Simulation summary

When VSb (vanadium antimonide) (Cmcm) is calculated with r2SCAN, the mass per unit volume is 6.82 g/cm^3, the atomization energy per atom is 3.88 eV atom⁻¹ and the electronic density of states at the Fermi level N(EF) is 0.18 per eV per atom.
When CoNiSi (F4̄3m) is calculated with PBE, the mass per unit volume is 6.273 g/cm^3, the mean distance to the closest neighbouring atom is 2.322 angstrom, the unit cell dimension a is 5.364 angstrom and the mean distance d_avg of the 4 nearest atoms from the Co site is 2.322 angstrom.
We ran r2SCAN on Cs₂HfF₆ (cesium hexafluorohafnate) (P3̄m1) and found that its mass per unit volume is 5.27 g/cm^3, its E_hull (compound itself excluded from the hull) is -43 meV/atom and its atomization energy per atom is 5.16 eV atom⁻¹.
When SiH₂(NH₂)I (C2/m) is calculated with r2SCAN+D4, the mass per unit volume is 2.74 g/cm^3 and the E_hull (compound itself excluded from the hull) is 72 meV/atom.
When CsMgSb (P4/nmm) is calculated with r2SCAN, the mass per unit volume is 4.21 g/cm^3 and the atomization energy per atom is 2.39 eV atom⁻¹.
When CoNi₃ (Pnma) is calculated with r2SCAN, the mass per unit volume is 9.23 g/cm^3, the E_hull (compound itself excluded from the hull) is 26 meV/atom, the atomization energy per atom is 4.66 eV atom⁻¹ and the electronic density of states at the Fermi level N(EF) is 1.01 per eV per atom.
We ran r2SCAN+rVV10 on AgNbCl₆ (P1) and found that its mass per unit volume is 3.35 g/cm^3 and its atomization energy per atom is 3.56 eV atom⁻¹.
When ZrTi3O8 (C222) is calculated with PBEsol, the mass per unit volume is 4.162 g/cm^3, the mean distance to the closest neighbouring atom is 1.939 angstrom, the unit cell dimension a is 5.406 angstrom, the b lattice parameter is 9.893 angstrom, the cell parameter along the c axis is 5.414 angstrom and the average nearest-neighbor distance around Ti (CN = 6) is 1.961 angstrom.